First-principles data

With r2SCAN+rVV10, for one domain at 0 K, we obtain for Cs2TeS2 [Cmc21] an unsigned longitudinal piezoelectric modulus d in the c direction of 11.2 pC/N.